When triclinic C$_{10}$H$_{9}$NO$_{3}$ (P-1) is calculated with r²SCAN+rVV10, the E above hull is 195 meV per atom, the E$_{coh}$ is 5.13 eV/atom and the theoretical density is 1.52 g/cm^3.

We ran r2SCAN on cubic Co$_{2}$TiGe (Fm-3m) and found that its C11 is 286 GPa, its C12 is 156 GPa and its C44 is 132 GPa.

When R-3m Ca2PI(0001) on P63/mmc WS2(0001) is calculated with r²SCAN+rVV10 with HSE06 band edges, the VBO (Ca$_{2}$PI relative to WS$_{2}$) is 0.05 eV and the CBO (Ca$_{2}$PI relative to WS$_{2}$) is 0.87 eV.

We ran r2SCAN on S in dilute solid solution in orthorhombic NbVP (Pnma) (remark: it replaces P) and found that its ΔH$_{soln}$ (at solute saturation) is 0.59 eV and its solute relaxation volume is -0.8 Å³ per solute atom.

When orthorhombic Ca$_{3}$Cu$_{2}$ (Cmc2$_{1}$) is calculated with r²SCAN+rVV10, the worst-axis resistivity scaling figure of merit ρ$_{0}$ × λ is 23.5 ×10⁻¹⁶ Ω m².

When trigonal MgAl$_{2}$O$_{4}$ (P3m1) is calculated with r2SCAN, the strongest infrared line wavenumber is 486 cm⁻¹, the IR intensity of the most intense mode is 1125 km/mol, the total infrared absorption intensity is 4916 km/mol and the ω$_{LO}$,max is 859 cm⁻¹.

We ran r2SCAN on orthorhombic Zr$_{2}$Cu$_{2}$In (Cmmm) and found that its computed band-gap energy is 0.00 eV.

When Cr2Ru5Ir (I4/mmm) is calculated with TASK (remark: not the ground state; doubtful), the DOS within ~0.4 eV of E$_{F}$ is 1.031 states/eV per atom.

We ran r2SCAN on rhombohedral Rh$_{4}$B$_{3}$ (R-3m) and found that its wavelength of the reflectance dip is 410 nm and its dip reflectivity R$_{dip}$ is 43 %.

When LaWN3 (R3c) is calculated with HSE06, the magnetization M is 0.00 μB per atom.

We ran r2SCAN on monoclinic Na$_{2}$Cu$_{2}$TeO$_{6}$ (C2/m) (T = 300 K) and found that its v$_{median}$ of heat carriers along the axis of largest κ is 3.1 km s⁻¹ and its median lifetime of heat-carrying phonons along the direction of highest thermal conductivity is 7.6 ps.

We ran r²SCAN+U on tetragonal Ce$_{2}$O$_{2}$IBr (P4mm) and found that its N$_{v}$ at 300 K is 4.6e+20 per cm³, its energy separation to the next valence band of the same spin is 0.16 eV and its ΔE to VB top of opposite spin is 1.91 eV.

We ran r²SCAN+rVV10 on C9H12Cl2CuN4 (P-1) and found that its on-site magnetic moment m_Cu is 0.61 μB.

We ran r²SCAN+U on triclinic La$_{4}$Co$_{3}$RuO$_{12}$ (P-1) and found that its electric field gradient V$_{zz}$ at Ru is 0.81 ×10²¹ V/m², its electric field gradient asymmetry η at the ruthenium nucleus is 0.36, its magnitude of the Ru quadrupole coupling constant is 9.04 MHz and its highest zero-field quadrupole resonance frequency of the Ru nuclei is 2.65 MHz.

We ran HSE06+D3 on a sheet of ZrSe2 (P-6m2) (2 layers) and found that its cleaving energy is 0.24 J/m².

We ran r²SCAN+rVV10 on orthorhombic KAgAmTe$_{3}$ (Cmcm) and found that its occupation n_3p per K atom is 6.0, its occupied K 3p band center relative to the Fermi level is -13.83 eV, its occupation n_4d per Ag atom is 9.8, its occupied Ag 4d band center relative to the Fermi level is -4.18 eV, its occupation n_6d per Am atom is 2.3 and its occupation n_5f per Am atom is 6.5.